| compound | space group | method | remark | total magnetic moment per formula unit [μB] |
|---|---|---|---|---|
| NdSb4Te4 | P-3m1 | r²SCAN+rVV10 | 4f moments left out | 0.00 |
| PuOsB4 (plutonium osmium boride) | #65 | LDA | not the ground state | 4.39 |
| Mn15Si26 | I-42d | r²SCAN+rVV10 | - | 0.98 |
| CdI2-type iron(II) bromide | #164 | PBE | other calculations of this phase find no net moment | 4.00 |
| Ba2RuCdO6 (barium ruthenium cadmium oxide) | #225 | PBEsol | - | 2.0 |
| Li2RuZn | Pmmm | r2SCAN | - | 0.00 |
| Ge2O3(OH)Cl | #1 | r²SCAN+D4 | - | 0.00 |
| CaAg4Sb2 (calcium silver antimonide) | #166 | r2SCAN | - | 0.00 |
| Re3Cu3As4 (rhenium copper arsenide) | #148 | r2SCAN | - | 0.00 |
| NiPdO3 (nickel palladium oxide) | #148 | r²SCAN+rVV10 | - | 0.00 |
| NaDyS2 (sodium dysprosium sulfide) | #166 | r²SCAN+rVV10 | 4f moments left out | 0.00 |
| Fe-Ni compound Fe7Ni | #123 | PBE | another spin order may be lower | 17.83 |
| MnFe3O2(PO4)2 | #14 | r²SCAN+U | - | 0.00 |
| MgMn3Ge2 (magnesium manganese germanide) | #99 | r2SCAN | the magnetic order is undecided | 4.87 |
| LiMo4S8 (lithium molybdenum sulfide) | #160 | r2SCAN | - | 0.00 |
| TaVS4 (tantalum vanadium sulfide) | #12 | HSEsol | another spin order may be lower | 2.00 |
| MgCrCl6 (magnesium chromium chloride) | #148 | r2SCAN | another spin order may be lower | 2.0 |
| KZr4N5 (potassium zirconium nitride) | #166 | r2SCAN | - | 0.00 |
| Fe2PbAs2 | Pm | r2SCAN | - | 0.00 |
| RbIn4As3Te2 | P-4m2 | r2SCAN | - | 0.00 |
| Ti-Rh-Ir compound Ti6RhIr | #65 | r2SCAN | - | 0.00 |
| CaMg2TeO6 | #2 | r2SCAN | - | 0.00 |
| Ca-Au-In compound CaAuIn2 | #63 | PBE | - | 0.00 |
| La2MgSi2 (lanthanum magnesium silicide) | #127 | r2SCAN | - | 0.00 |
| Ti3SnB (titanium tin boride) | #221 | r²SCAN+rVV10 | - | 0.00 |
| Np-Rh-Ir compound Np2Rh3Ir3 | #47 | r2SCAN | - | 0.00 |
| MnPtO4 (manganese platinum oxide) | #109 | PBEsol | - | 0.00 |
| NiCoIr2O6 | Pmn21 | r²SCAN+U | - | 0.25 |
| Hf-Ru-Cu compound HfRu5Cu2 | #139 | r2SCAN | - | 4.4 |
| HgGa4Sb4Te | #160 | HSE06 | - | 0.00 |
| LuCuS2 (lutetium copper sulfide) | #156 | HSE06 | - | 0.00 |
| Fe-Sn compound Fe8Sn | #139 | r2SCAN | doubtful: it relaxed to a cell whose proportions differ from the given one's by over 8% | 21.69 |